Simulation summary

Li2CrO2 in Immm; HSE; maximum magnitude of the atomic-sphere moment μ(Cr) 2.92 μ_B
MnTiF6 in R-3; HSE; maximum magnitude of the atomic-sphere moment μ(Mn) 4.27 μ_B
Cs2RbOsO4 in C2; HSE; maximum magnitude of the atomic-sphere moment μ(Os) 0.35 μ_B; maximum magnitude of the atomic-sphere moment μ(O) 0.20 μ_B
Li₄NiMoO₆ in C2; HSE; maximum magnitude of the atomic-sphere moment μ(Ni) 1.68 μ_B
MgMnSi4O10 in P4/ncc; HSE; maximum magnitude of the atomic-sphere moment μ(Mn) 4.22 μ_B
manganese(II) diarsenate (Mn₂As₂O₇) in C2/m; HSE; maximum magnitude of the atomic-sphere moment μ(Mn) 4.25 μ_B
Ni₂GeSe₃ in Imm2; HSE; maximum magnitude of the atomic-sphere moment μ(Ni) 0.91 μ_B
Tl₂Cu₂MnBr₆ in C2/m; HSE; maximum magnitude of the atomic-sphere moment μ(Mn) 4.53 μ_B
Li2Cu3(SeO3)2(SeO4)2 in C2/c; HSE; maximum magnitude of the atomic-sphere moment μ(Cu) 0.76 μ_B
Tl₂FeIrO₆ in R3̄; HSE; maximum magnitude of the atomic-sphere moment μ(Fe) 4.03 μ_B
K2Na4Co2O5 in P42/mnm; HSE; maximum magnitude of the atomic-sphere moment μ(Co) 2.37 μ_B; maximum magnitude of the atomic-sphere moment μ(O) 0.16 μ_B
Cs₂PbCuF₆ in Fm3̄m; HSE; maximum magnitude of the atomic-sphere moment μ(Cu) 0.83 μ_B
NaAg₅F₈ in C2; HSE; maximum magnitude of the atomic-sphere moment μ(Ag) 0.58 μ_B; maximum magnitude of the atomic-sphere moment μ(F) 0.10 μ_B
Ca₃CuRhO₆ in C2/c; HSE; maximum magnitude of the atomic-sphere moment μ(Cu) 0.70 μ_B; maximum magnitude of the atomic-sphere moment μ(Rh) 0.56 μ_B
U2I6Br in P1; HSE; maximum magnitude of the atomic-sphere moment μ(U) 2.50 μ_B
Cs2TeF7 in C2/c; HSE; maximum magnitude of the atomic-sphere moment μ(Te) 0.15 μ_B; maximum magnitude of the atomic-sphere moment μ(F) 0.14 μ_B